DFT results

calcite-type VBO3 (R-3c), (10-11) surface, ending in half a plane of BO over O, from the bulk band edges
functional: HSE06
surface ionization energy: 7.15 eV

hexagonal NiSe (P63/mmc), (10-11) surface, ending in half a plane of Ni over Se, from the bulk band edges
functional: r2SCAN
surface ionization energy: 5.21 eV

ZnBaSi (P6₃/mmc), (11-20)-oriented surface, d_slab = 8.6 Å
functional: r2SCAN+D3(BJ)-ATM
surface ionization energy: 2.98 eV

HfO₂ (C2/m), (001)-oriented surface
functional: r2SCAN
surface ionization energy: 6.76 eV

MgCsH₃ (R-3m), (10-11)-oriented surface, terminated by half a plane of CsH, with Cs beneath, from the bulk band edges
functional: r2SCAN
surface ionization energy: 3.80 eV

cotunnite PbCl2 (Pnma), (001) surface, 10.0 Å film
functional: HSE06
surface ionization energy: 7.80 eV

okayamalite (Ca₂SiB₂O₇), (201)-oriented surface
functional: r2SCAN
surface ionization energy: 6.48 eV

RbVF₄·2H₂O (C2/c), (100)-oriented surface, terminated by half a plane of Rb, with H beneath, from the bulk band edges
functional: HSE06
surface ionization energy: 5.62 eV

MgHg2Se3 (Imm2), (010) surface, ending in HgSe over MgSe, from the bulk band edges
functional: r2SCAN+rVV10
surface ionization energy: 6.07 eV

Sr₆FeC₂N₇ (P2₁2₁2), (010)-oriented surface, terminated by half a plane of N, with C, N, Sr, Sr, SrN, FeN, SrN, Sr, Sr, N, C, 2 N and C beneath, from the bulk band edges
functional: r2SCAN
surface ionization energy: 2.79 eV

InPS4 (I-4), (112) surface, ending in S over 2 S, from the bulk band edges
functional: r2SCAN
surface ionization energy: 7.27 eV

PdRb₂F₃Br (Amm2), (110)-oriented surface, d_slab = 9.0 Å
functional: PBEsol
remark: doubtful: the cells may differ in a second way, such as a distortion that only some of them made, so their differences needn't come from the stated change
surface ionization energy: 4.73 eV

Ca₂O₅S (C2/m), (001)-oriented surface, O-terminated, with OS beneath, from the bulk band edges
functional: HSE06
surface ionization energy: 7.08 eV

MgNi4O8 (R-3m), (01-12) surface, ending in 2 O over MgNi2, from the bulk band edges
functional: HSE06
surface ionization energy: 8.16 eV

GdRbTe₄ (P4/nbm), (101)-oriented surface, Te-terminated, with Te and RbGd beneath, from the bulk band edges
functional: r2SCAN+rVV10
surface ionization energy: 3.88 eV

TlNa₂As (P2₁/m), (010)-oriented surface, d_slab = 4.5 Å
functional: LDA
surface ionization energy: 2.55 eV